First-principles data

Within r2SCAN meta-GGA, copper aluminium disulphide (CuAlS2) (Cmmm, No. 65) is found to have a net magnetic moment of 0.0 μB/atom.
Within r2SCAN+rVV10, NaKO (P4/nmm, No. 129) is found to have a net magnetic moment of 0.0 μB/atom.
BiRhSc (F-43m, No. 216) was studied in DFT (PBEsol), where its logarithmic mean energy of the phonons that couple equals 13.8 meV, its London penetration depth without defects equals 55 nm, its coherence length without defects equals 865 nm and its product of λ and the phonons' mean square energy equals 123 meV².
Within HSE06 hybrid DFT, Li47N11Te7 (Cm, No. 8) is found to have a calculated band gap of 3.0 eV.
Within r2SCAN meta-GGA, Bi3Te2Cl10 (P-1, No. 2) is found to have an electronic permittivity of 4.74.
Within r2SCAN+rVV10, NiSrSi (Pnma, No. 62) is found to have a width of the clear window above the lowest plasmon of 0.00 eV, a width of the hyperbolic range of photon energy of 0.00 eV, a chroma C* of 7, a lightness L* of 73, a redness a* of -1 and a yellowness b* of 7.
Within HSE06 hybrid DFT, RbGe3TaO9 (P-6c2, No. 188) is found to have a calculated band gap of 5.6 eV.
CoTa2 (I4/mcm, No. 140) was studied in DFT (PBE), where its density of states within about 0.2 eV of the Fermi level equals 0.868 states/eV per atom.